When orthorhombic Sr2In2O5 (100)/tetragonal BaTiO3 (110) is calculated with r2SCAN+rVV10, the smallest cross-interface atomic separation is 1.88 Å. We ran r2SCAN+rVV10 on Fm-3m Ca(110) on P63mc GaN(11-20) and found that its smallest cross-interface atomic separation is 2.22 Å and its interface dipole Δ is -1.48 eV.